First-principles data

formula  space group  case  theory  result  expt.
Rb2UI2Br4  No. 12  -  r2SCAN+U  density-of-states mass of conduction electrons 3.7 m0; effective density of states for electrons at T = 300 K 1.8e+20 cm^-3; energy distance to the next-lowest conduction band with the same spin orientation 0.05 eV; spin splitting between the conduction band edges 1.06 eV; hole eff. mass 7.1 m0; valence band DOS mass 5.6 m0  -
Li$_{4}$Au$_{2}$CdGe  #115  -  r²SCAN  nearest-neighbour Au–Ge distance 2.65 Å; nearest-neighbour Li–Au distance 2.65 Å; first-neighbor distance r(Li–Li) 2.68 Å; nearest-neighbour Li–Cd distance 2.80 Å  -
Zn2Si2AsP3  C2  C on As's site  HSE06  (-/0) level relative to the valence band maximum 0.04 eV; (-/0) level's depth below the conduction band minimum 1.86 eV  -
Hg$_{2}$O(NO$_{3}$)  #14  -  r2SCAN+rVV10  effective mass m$_{n}$* for electrons 13° away from [10$\bar{1}$] 0.48 m0; effective mass m$_{n}$* for electrons 26° away from [101] 0.98 m0; effective mass of electrons along the crystallographic b axis 1.2 m0  -
FrCa(CO$_{3}$)F  #189  -  r²SCAN  conduction-band effective mass 0.50 m0  -
MgAlB$_{4}$  #191  (2,2) superlattice  HSE06  calculated bandgap energy 0.00 eV  MgAlB4 (phase not stated): band gap = 0 eV (a metal, no gap)
InAsSe3  Cmc21  -  r2SCAN+rVV10  calculated bandgap energy 0.95 eV  -
Mg$_{2}$MnF$_{6}$  #162  -  r2SCAN+U  K/G 2.18; speed of sound (longitudinal) 6.62 km/s; v$_{t}$ 3.53 km/s; average sound velocity 3.95 km/s; Debye temperature 521 K; κ$_{min}$ 1.5 W m-1 K-1  -